Formula	Symmetry	Case	Functional	Result
AgInSbSe4	Imma, #74	at 300 kelvin	r2SCAN+rVV10	cubic anharmonicity of the forces at classical thermal amplitudes as a percentage of the harmonic term 22; percent of heat-carrying phonon scattering due to four-phonon processes 13; percentage contribution of tunneling to thermal conductivity 21
double perovskite MnO6Sr2U	-	at 600 kelvin	r2SCAN+U	cubic anharmonicity of the forces at classical thermal amplitudes as a percentage of the harmonic term 21; percent of heat-carrying phonon scattering due to four-phonon processes 14; percentage contribution of tunneling to thermal conductivity 32
C3Na3O9Y	Ama2, #40	at 300 kelvin	r2SCAN	cubic anharmonicity of the forces at classical thermal amplitudes as a percentage of the harmonic term 14
dolomite-type B2MgO6Sn	-	at 300 kelvin	r2SCAN	cubic anharmonicity of the forces at classical thermal amplitudes as a percentage of the harmonic term 13; percent of heat-carrying phonon scattering due to four-phonon processes 3; percentage contribution of tunneling to thermal conductivity 2
potassium lanthanum sulfide KLaS2	R-3m, #166	at 300 kelvin	r2SCAN+rVV10	cubic anharmonicity of the forces at classical thermal amplitudes as a percentage of the harmonic term 21; percent of heat-carrying phonon scattering due to four-phonon processes 8; percentage contribution of tunneling to thermal conductivity 2
garnet-type Ca3In2O12Si3	-	at 600 kelvin	r2SCAN	cubic anharmonicity of the forces at classical thermal amplitudes as a percentage of the harmonic term 20; percent of heat-carrying phonon scattering due to four-phonon processes 8; percentage contribution of tunneling to thermal conductivity 39
Li2O6PV	Pna2_1, #33	at 300 kelvin	r2SCAN	cubic anharmonicity of the forces at classical thermal amplitudes as a percentage of the harmonic term 14; percentage contribution of tunneling to thermal conductivity 24
spinel Al2HgS4	-	at 600 kelvin	r2SCAN	cubic anharmonicity of the forces at classical thermal amplitudes as a percentage of the harmonic term 23; percent of heat-carrying phonon scattering due to four-phonon processes 14; percentage contribution of tunneling to thermal conductivity 25